Calculated properties

* TbNiGe₂ in Cmcm, no. 63: PBE (remark: 4f moments left out) magnetic moment 0.00 μB per formula unit